DFT results

- triclinic C7H14N2O4 (space group P-1, triclinic), point defect Cl_O, site multiplicity 2, Wyckoff letter i, coordinates 0.37, 0.53, 0.31: DFT-HSE06 (-1/+1) thermodynamic transition level above the valence band edge 3.83 eV, (-1/+1) thermodynamic transition level below the conduction band edge 2.16 eV
- monoclinic HfS3 (space group P21/m, monoclinic), S 2p core level, reference: 2H-TaS2, in space group 194: DFT-r2SCAN binding energy with respect to the top of the valence band 161.32 eV, core-level binding energy shift 0.51 eV, initial-state shift -0.15 eV, core-level shift due to final-state effects 0.66 eV
- orthorhombic Al5Sb3Se3 (space group Pmm2, orthorhombic): r2SCAN+rVV10 shifted to the HSE06 gap refractive index along the a axis at 589 nm 3.03, refractive index n along [010] at λ = 589 nm 3.04, index of refraction along c at a wavelength of 589 nm 3.09
- tetragonal Sr2Rh3PtGe4 (space group P-4m2, tetragonal): DFT-r2SCAN DOS at the Fermi level 0.69 per eV per atom
- cubic Ga4PBi3 (space group P-43m, cubic), at the lattice parameters of Ga4AsBi3: DFT (LDA) DOS near E_F (about ±0.2 eV) 0.079 states/eV per atom
- chalcopyrite ZnSnP2 (space group I-42d): DFT-r2SCAN high-frequency edge of the phonon DOS 360 cm-1, highest zone-centre LO frequency 360 cm-1, phonon band centre 220 cm-1, Debye temperature from the first moment of the phonon density of states 422 K, largest frequency gap in the phonon band structure 96 cm-1, ZPE 40.9 meV/atom; vs experimental value: Debye temperature = 352 K (chalcopyrite)
- monoclinic RbCdNpTe3 (space group P21/m, monoclinic): r2SCAN+rVV10 convex hull distance ΔE_hull 22 meV/atom, atomisation energy per atom 3.54 eV per atom, ρ_calc 5.98 g cm⁻³, ΔH_f (incl. SOC) -1.034 eV per atom
- NaErS2 (space group R-3m), P on S's site: r2SCAN with HSE06 band edges zero-phonon energy for electron capture at a centre of charge 0 2.01 eV, E_rel (e⁻ capture at q = 0) 0.53 eV, ⟨ħω⟩ (e⁻ capture, initial q = 0) 25 meV, lower bound on the HR factor for electron capture at charge 0 20.9, classical nonradiative multiphonon (NMP) barrier for electron capture in charge state 0 1.04 eV, emission peak energy for radiative electron capture in charge state 0 1.48 eV